Calculated properties

crystal & symmetry & method & result \\
\hline
TmScRh2Te2 & I-42d & r²SCAN+rVV10 & unit-cell volume 507.1 Å³; number of formula units Z 4; volume per atom 21.13 Å³ \\
ordered Hf0.5Zr1.5Ag & P4mm, #99 & HSE06 & unit cell volume 127.6 Å³; number of atoms in the cell 6 \\
Fr2TaOF5 & Cmc21, #36 & r²SCAN+rVV10 & unit cell volume (36 atoms) 741.2 Å³ \\
PbCdSTe & R3m & PET-MAD-S 1.6 (machine-learned potential) & unit cell volume (hexagonal axes) 656.1 Å³; number of atoms in the cell 24 \\
Ta3Nb3Ir22 & R3 & r2SCAN & conventional cell volume (hexagonal axes, 84 atoms) 1239 Å³ \\
PdGa5Al3O14 & Cm, #8 & r2SCAN & unit-cell volume (46 atoms) 479.3 Å³ \\
LaAlH6 & Fm-3m & HSE06 & conventional cell volume 510.0 Å³; number of atoms in the cell 32 \\
Sn2Ge2Se3Te & Pm, #6 & rev-vdW-DF2 & cell volume V (8 atoms) 215.3 Å³; volume per atom 26.91 Å³ \\
BaCrMoTe4 & Pnma & r2SCAN & volume of the conventional unit cell (28 atoms) 826.3 Å³ \\
MgLaRu2Ge2 & P4mm, #99 & rev-vdW-DF2 & volume of the conventional unit cell 119.5 Å³; number of atoms in the cell 6 \\
zinc tungstate & P2/c, #13 & r2SCAN & cell volume V 131.5 Å³; number of atoms in the cell 12 \\
TaMo2N3 & P-31m, #162 & r2SCAN & unit cell volume (Z = 2) 122.9 Å³ \\
BeCuAuSiSe4 & I-4, #82 & optPBE-vdW & unit cell volume 350.1 Å³; number of formula units Z 2 \\
Os4HgPb & P-6m2, #187 & PBEsol & unit cell volume 99.27 Å³; number of atoms in the cell 6; volume per atom 16.55 Å³ \\
Nb3CrN4 & R-3m, #166 & PBEsol & volume of the conventional unit cell (hexagonal axes) 239.4 Å³; number of atoms in the cell 24; volume per atom 9.976 Å³ \\
Co2AlO4 & Imma, #74 & PBE+U & unit-cell volume 271.3 Å³; number of formula units Z 4; volume per atom 9.690 Å³ \\